La₄SnSb₂Te [I4̄m2, tetragonal]
functional: r²SCAN+rVV10
solar absorptance αs (opaque): 62 %
visible transmittance T_vis at a film thickness of 10 nm: 41 %
energy width ΔE of the hyperbolic window: 0.00 eV
average interband ε₂ between 800 and 2500 nm: 15

Ag₂Te (disilver telluride) [Pmmn, orthorhombic]
functional: r2SCAN
solar absorptance αs (opaque): 62 %
visible transmittance T_vis at a film thickness of 10 nm: 35 %
energy width ΔE of the hyperbolic window: 0.00 eV
average interband ε₂ between 800 and 2500 nm: 4.7

Ag₂ICl₂ [Immm, orthorhombic]
functional: r²SCAN+rVV10
solar absorptance αs (opaque): 60 %
energy width ΔE of the hyperbolic window: 1.24 eV
average interband ε₂ between 800 and 2500 nm: 5.7

SrAlAs [Pnma, orthorhombic]
functional: r²SCAN+rVV10
solar absorptance αs (opaque): 62 %
visible transmittance T_vis at a film thickness of 10 nm: 30 %
energy width ΔE of the hyperbolic window: 0.00 eV
average interband ε₂ between 800 and 2500 nm: 5.9

BaPb2Sb2 [R-3m]
functional: r²SCAN+rVV10
solar absorptance αs (opaque): 51 %
visible transmittance T_vis at a film thickness of 10 nm: 17 %
energy width ΔE of the hyperbolic window: 0.00 eV
average interband ε₂ between 800 and 2500 nm: 6.3

Cu₂ZnSnTe₃Se [Cm, monoclinic]
functional: r²SCAN+rVV10
solar absorptance αs (opaque): 68 %
visible transmittance T_vis at a film thickness of 10 nm: 53 %
energy width ΔE of the hyperbolic window: 0.00 eV
average interband ε₂ between 800 and 2500 nm: 6.4

ScTaAl₄ [F4̄3m, cubic]
functional: r2SCAN
solar absorptance αs (opaque): 42 %
visible transmittance T_vis at a film thickness of 10 nm: 13 %
average interband ε₂ between 800 and 2500 nm: 36

Y₃In₃TiS₈ [R3̄m, rhombohedral]
functional: r²SCAN+rVV10
solar absorptance αs (opaque): 71 %
visible transmittance T_vis at a film thickness of 10 nm: 69 %
energy width ΔE of the hyperbolic window: 0.00 eV
average interband ε₂ between 800 and 2500 nm: 4.4

LaCoC₂ [P4₁, tetragonal]
functional: r2SCAN
solar absorptance αs (opaque): 54 %
visible transmittance T_vis at a film thickness of 10 nm: 27 %
energy width ΔE of the hyperbolic window: 0.00 eV
average interband ε₂ between 800 and 2500 nm: 15

BaAgInBi₂ [I4̄m2, tetragonal]
functional: r²SCAN+rVV10
solar absorptance αs (opaque): 50 %
visible transmittance T_vis at a film thickness of 10 nm: 20 %
energy width ΔE of the hyperbolic window: 0.00 eV
average interband ε₂ between 800 and 2500 nm: 18

BaCaMgSn₂ [I4̄m2, tetragonal]
functional: r2SCAN
solar absorptance αs (opaque): 54 %
visible transmittance T_vis at a film thickness of 10 nm: 27 %
energy width ΔE of the hyperbolic window: 0.00 eV
average interband ε₂ between 800 and 2500 nm: 15